DFT results

Formula, Symmetry, Functional, Mean Bader basin volume (Tb) [Å³], Mean Bader basin volume (Fe) [Å³], Mean Bader basin volume (Si) [Å³]
TbFe2Si2, "I4/mmm, #139", r2SCAN, 15.9, 13.3, 17.9